DFT results

Formula	Symmetry	Method	Position of the reflectivity dip [nm]	Reflectivity at the bottom of the spectral dip [%]
TbPo	Fm-3m	r2SCAN+rVV10	510	13
ZrPt₃Al₂	P6₃/mmc	r2SCAN	440	38
CaY₂Zn₃	P4/mmm	r2SCAN	530	45
ScSi₂	Cmcm	r2SCAN	440	47
Y₄Ru₃Pt	Pmmm	r2SCAN	420	36
Mg₂PtAl₃	P6₃/mmc	r2SCAN	690	57
Sc₂Ga₂Te	R3̄m	r2SCAN	410	40
BaIrPd₂Ga₄	R3̄m	r2SCAN	430	29